First-principles data

Calculations on Cu2ZnGa (Fm-3m, #225) with r2SCAN meta-GGA yield a mean Bader charge on copper atoms of -0.18 e, a mean Bader charge on zinc atoms of 0.24 e and a mean Bader charge on gallium atoms of 0.12 e.